Simulation summary

We ran r²SCAN on Al3BC in P63/mmc and found that its total magnetic moment is 0.00 μB per formula unit.
We ran r²SCAN+rVV10 on K3NaMg2Ge2O8 in Pca21 and found that its total spin moment is 0.00 μB per formula unit.